Calculated properties

crystal, symmetry, theory, remark, magnetic moment [μB/formula unit]
Zr2BN, #63, r²SCAN, -, 0.00
LiNi6In13, #119, r²SCAN, -, 0.00
CaMnIrP2, I-4m2, r²SCAN, -, 0.00
TlBe31PTe31, #8, r²SCAN, -, 0.00
Mn2PdZn, #123, r²SCAN, -, 0.00
Cd2V3O8, #12, HSE, another spin order may be lower, 3.00
Sc3Zr5N8, #166, r2SCAN+rVV10, -, 0.00
Cr3Co7Ga6, #123, r²SCAN, the magnetic order is undecided, 3.37
LaMg15Hf15VB64, #191, r²SCAN, -, 0.00
Na3Cr3VSe8, #166, r²SCAN, -, 10.00
RbNiSiO4, #33, PBE+U, -, 0.00
MnO, #14, r²SCAN, -, 0.00
LaYMo2O8, #119, PBEsol+SOC, another spin order may be lower, 1.89
Ir4Pt2AlCo5, #139, GGA-PBEsol, doubtful; another spin order may be lower, 6.70
Fe2MnPd, #65, BLYP, not the ground state, 9.34
EuRh3C, #221, r²SCAN, -, 0.00